Calculated properties

orthorhombic manganese rhodium silicide Mn2Rh3Si (Cmmm, orthorhombic) by PBEsol -> cell volume V 315.8 Å³, number of atoms in the cell 24
rock-salt CsH by rSCAN -> cell volume V 258.6 Å³, number of atoms in the cell 8
tetragonal magnesium beryllium fluoride MgBeF4 (I-4, tetragonal) by HSE06 -> cell volume V 232.4 Å³, number of formula units Z 2
triclinic CuMnPO5 (P-1, triclinic) by MACE-MPA-0 (machine-learned potential) -> cell volume V (Z = 2) 189.2 Å³
orthorhombic ordered HfGe0.5Si0.5O4 (Imm2, orthorhombic) by MACE-MPA-0 (machine-learned potential) -> cell volume V 257.8 Å³, number of atoms in the cell 24, volume per atom 10.74 Å³
orthorhombic Au-Zn compound Au2Zn (Cmc2_1, orthorhombic) by WC -> cell volume V 195.3 Å³, number of atoms in the cell 12
monoclinic Cs2Ga2As2O (C2/m, monoclinic) by r2SCAN -> cell volume V (Z = 2) 374.1 Å³
perovskite BaSnO3 by HSE06 -> cell volume V 70.01 Å³, number of formula units Z 1
tetragonal ZnGa2GeO6 (P4/mmm, tetragonal) by r2SCAN -> cell volume V 107.0 Å³, number of formula units Z 1
tetragonal scheelite BiVO4 by optB88-vdW -> cell volume V 318.7 Å³, number of atoms in the cell 24, volume per atom 13.28 Å³
triclinic ordered Mg0.25Zn0.625Cd0.125O (P1, triclinic) by PBEsol -> cell volume V (16 atoms) 196.8 Å³
rhombohedral barium calcium copper germanide BaCaCuGe (R3m, rhombohedral) by r2SCAN -> cell volume V (hexagonal axes) 394.8 Å³, number of atoms in the cell 12